Mn2Al3 in P4_132 by DFT-r2SCAN => unit cell volume (Z = 4) 279.4 Å³
La2ZnVO6 in P2_1/c by r2SCAN+U => unit cell volume (20 atoms) 243.2 Å³, volume per atom 12.16 Å³
CeNiAl2 in Cmcm by DFT-r2SCAN => volume of the conventional unit cell 304.8 Å³, number of formula units Z 4, volume per atom 19.05 Å³
Sb4GaNAs4 in I-4 by DFT-r2SCAN => cell volume V 494.6 Å³, number of atoms in the cell 20
Sb2STe2 in P2/m by SevenNet-0+D3(BJ) (machine-learned potential) => unit-cell volume (Z = 2) 289.0 Å³
In2CuCl2Br2 in I4/mmm by PET-OMAD-S (machine-learned potential) => volume of the unit cell (14 atoms) 349.3 Å³, volume per atom 24.95 Å³
Bi3SbTe6 in Cm by PET-OMat-S+D3(BJ) (machine-learned potential) => unit-cell volume 667.7 Å³, number of formula units Z 2
Nb2WTiSi4 in Pmm2 by DFT-r2SCAN => unit cell volume 122.8 Å³, number of atoms in the cell 8
Li4TmY3Te8 in R-3m by r2SCAN+rVV10 => unit cell volume (hexagonal axes) 1356 Å³, number of formula units Z 3
Sc2RuPt in Fm-3m by PET-MAD-S 1.6 (machine-learned potential) => unit cell volume 267.4 Å³, number of atoms in the cell 16
BiTiO3 in R-3c by MACE-MPA-0 (machine-learned potential) => unit-cell volume (hexagonal axes) 375.8 Å³, number of atoms in the cell 30
GeSi2O6 in C2 by DFT-PBEsol => cell volume V (Z = 2) 235.2 Å³